Computed values

- Ga4CaBaO8 in Imm2: hybrid DFT (HSE06) total magnetic moment per formula unit 0.00 μ_B
- MnLi5 in Cmmm: MS-B86bl (remark: not the ground state) total magnetic moment per formula unit 4.32 μ_B